First-principles data

compound & space group & theory & volume [Å³/atom] \\
\hline
Bi2Ta3Nb3S12 & P-62m & HSE06 & 20.5 \\